Calculations on a Br-on-Se substitution (Br(Se)) in ordered BaSe0.8S0.2 (space group Immm) (Wyckoff position 4j (0.5, 0, 0.3)) with HSE06 hybrid DFT yield a transition level above valence band (+1/0) of 2.80 eV and a transition level below conduction band (+1/0) of 0.04 eV. With HSE06 hybrid DFT, we obtain for the Cu interstitial (Cu(i)) in tetragonal ZrO2 (remark: further charges may be stable) a transition level above valence band (+3/+2) of 1.04 eV, a transition level below conduction band (+3/+2) of 4.68 eV, a transition level above valence band (+2/+1) of 2.28 eV, a transition level below conduction band (+2/+1) of 3.43 eV, a transition level above valence band (+1/-1) of 5.12 eV and a transition level below conduction band (+1/-1) of 0.60 eV.